r2SCAN linear response, Monte Carlo gives monoclinic CrSi2O5 in C2/m a linear-response Néel temperature TN of 154 K.